| compound | space group | theory | result |
|---|---|---|---|
| MgAg2GeS4 | P-42m | r2SCAN | unit cell volume 179.0 Å³; number of formula units Z 1 |
| Fe$_{4}$CoRh$_{3}$ | Im-3m | r2SCAN | unit cell volume 208.2 Å³; number of formula units Z 2 |
| BaLa$_{2}$In$_{2}$S$_{7}$ | Pbam | vdW-DF3-opt2 | unit cell volume (Z = 2) 580.6 Å³; volume per atom 24.19 Å³ |
| Pd$_{2}$GeSi | Pmn2$_{1}$ | PBE | unit cell volume 127.7 Å³; number of atoms in the cell 8; volume per atom 15.97 Å³ |
| GaN | - | optB88-vdW | unit cell volume 47.57 Å³; number of atoms in the cell 4 |
| CoPtGeSi | Pmc2$_{1}$ | PBEsol | unit cell volume 110.5 Å³; number of formula units Z 2 |
| Ba$_{4}$TeSe$_{3}$ | R-3m | SevenNet-l3i5 (machine-learned potential) | unit cell volume (hexagonal axes) 933.6 Å³; number of atoms in the cell 24 |
| NiSe | Fm-3m | LDA | unit cell volume (8 atoms) 114.4 Å³; volume per atom 14.30 Å³ |